WO₃ (space group P6₃/mcm, #193) / r2SCAN meta-GGA / average QTAIM atomic volume of W: 8.9 Å³ / average QTAIM atomic volume of O: 14.7 Å³
NiNbP₂ (space group P6₃/mmc, #194) / vdW-DF2 / formation energy from the elements: -0.5 eV per atom
CsCuCdO₂ (space group P2/c, #13) / r2SCAN meta-GGA / calculated E_g: 1.9 eV
Sn₂Te (space group Cmcm, #63) / HSE06 hybrid DFT / calculated E_g: 0.0 eV